dimerized surface with H2N–Si–NH–Si(O)–H units by Quantum ESPRESSO (PBE, equivalent core) => ΔBE(N 1s) -0.01 eV, Si 2p binding energy shift of the left atom 1.24 eV, Si 2p chemical shift for the right-hand atom 1.40 eV
H3C–Si–NH–Si–Br dimer under +0.5% strain by VASP (PBE, half hole) => ΔBE(N 1s) -1.32 eV, Si 2p chemical shift for the right-hand atom 1.03 eV